Computed values

We ran r2SCAN meta-GGA on RhNb$_{5}$ (space group Cmmm) and found that its imaginary part of the interband dielectric function at 0.5 eV is 105, its imaginary part of the interband dielectric function at 0.75 eV is 77, its imaginary part of the interband dielectric function at 1 eV is 61, its imaginary part of the interband dielectric function at 1.25 eV is 59, its imaginary part of the interband dielectric function at 1.5 eV is 50 and its imaginary part of the interband dielectric function at 2 eV is 28.
We ran HSE06 hybrid DFT on BaCu2Bi2 (space group P4/nmm) and found that its minimum optical phonon frequency ω$_{min}$ at the Γ point (imaginary modes negative) is 20.52 1/cm.